r2SCAN predicts that PuTl3K2O6 (C2/m) has an unsigned on-site spin magnetic moment (Pu, w/ SOC) of 1.04 Bohr magnetons.